DFT results

[r²SCAN] La2NiRh4Ge3 in P-4m2: plasma frequency = 2.61 eV, rms Fermi velocity = 2.89 ×10⁵ m/s, resistivity times mean free path = 22.3 ×10⁻¹⁶ Ω m², lowest plasma frequency = 1.11 eV, highest plasma frequency = 3.10 eV, resistivity times mean free path along best axis = 16.0 ×10⁻¹⁶ Ω m²
[r²SCAN] tetragonal Rh₂IrZn in P4/mmm: plasma frequency = 6.20 eV, rms Fermi velocity = 4.86 ×10⁵ m/s, resistivity times mean free path = 7.14 ×10⁻¹⁶ Ω m², lowest plasma frequency = 5.22 eV, highest plasma frequency = 6.64 eV, resistivity times mean free path along best axis = 6.34 ×10⁻¹⁶ Ω m²
[r²SCAN] Eu2Ru2O7 in Fd-3m: plasma frequency = 0.97 eV, rms Fermi velocity = 0.65 ×10⁵ m/s, resistivity times mean free path = 41.4 ×10⁻¹⁶ Ω m², spin polarisation of current = 24 %
[r2SCAN+rVV10] Y3SbAs2 in P-3m1: plasma frequency = 2.23 eV, rms Fermi velocity = 6.63 ×10⁵ m/s, resistivity times mean free path = 66.3 ×10⁻¹⁶ Ω m², lowest plasma frequency = 2.13 eV, highest plasma frequency = 2.28 eV, resistivity times mean free path along best axis = 64.4 ×10⁻¹⁶ Ω m²
[r²SCAN] hexagonal Ba₇In₄ in P6̄m2: plasma frequency = 1.15 eV, rms Fermi velocity = 1.92 ×10⁵ m/s, resistivity times mean free path = 76.1 ×10⁻¹⁶ Ω m², lowest plasma frequency = 0.85 eV, highest plasma frequency = 1.59 eV, resistivity times mean free path along best axis = 41.0 ×10⁻¹⁶ Ω m²
[r²SCAN] tetragonal NiPdZn₂ in P4/mmm: plasma frequency = 6.71 eV, rms Fermi velocity = 8.69 ×10⁵ m/s, resistivity times mean free path = 10.2 ×10⁻¹⁶ Ω m², lowest plasma frequency = 5.93 eV, highest plasma frequency = 8.04 eV, resistivity times mean free path along best axis = 7.68 ×10⁻¹⁶ Ω m²
[r²SCAN] monoclinic Ba₂Sr₂PdAu₂ in C2/m: plasma frequency = 2.52 eV, rms Fermi velocity = 3.82 ×10⁵ m/s, resistivity times mean free path = 32.8 ×10⁻¹⁶ Ω m², lowest plasma frequency = 2.25 eV, highest plasma frequency = 2.86 eV, resistivity times mean free path along best axis = 28.5 ×10⁻¹⁶ Ω m²
[r²SCAN] orthorhombic CaLaNi₂Ga₄ in Amm2: plasma frequency = 3.82 eV, rms Fermi velocity = 4.47 ×10⁵ m/s, resistivity times mean free path = 16.0 ×10⁻¹⁶ Ω m², lowest plasma frequency = 3.28 eV, highest plasma frequency = 4.45 eV, resistivity times mean free path along best axis = 12.3 ×10⁻¹⁶ Ω m²
[r²SCAN] tetragonal Ca₃LaZn₄ in P4/mmm: plasma frequency = 4.16 eV, rms Fermi velocity = 5.21 ×10⁵ m/s, resistivity times mean free path = 15.9 ×10⁻¹⁶ Ω m², lowest plasma frequency = 3.06 eV, highest plasma frequency = 4.62 eV, resistivity times mean free path along best axis = 13.0 ×10⁻¹⁶ Ω m²
[r²SCAN] tetragonal La₅Sc₄Ga₄ in I4/m: plasma frequency = 1.82 eV, rms Fermi velocity = 2.04 ×10⁵ m/s, resistivity times mean free path = 36.0 ×10⁻¹⁶ Ω m², lowest plasma frequency = 1.39 eV, highest plasma frequency = 2.46 eV, resistivity times mean free path along best axis = 21.1 ×10⁻¹⁶ Ω m²
[r²SCAN] La2AgGa in P4/mmm: plasma frequency = 3.71 eV, rms Fermi velocity = 4.94 ×10⁵ m/s, resistivity times mean free path = 19.4 ×10⁻¹⁶ Ω m², lowest plasma frequency = 3.31 eV, highest plasma frequency = 3.89 eV, resistivity times mean free path along best axis = 17.5 ×10⁻¹⁶ Ω m²
[r²SCAN] hexagonal EuGaGe in P6₃/mmc: plasma frequency = 2.16 eV, rms Fermi velocity = 2.82 ×10⁵ m/s, resistivity times mean free path = 31.2 ×10⁻¹⁶ Ω m², lowest plasma frequency = 1.91 eV, highest plasma frequency = 2.60 eV, resistivity times mean free path along best axis = 23.2 ×10⁻¹⁶ Ω m²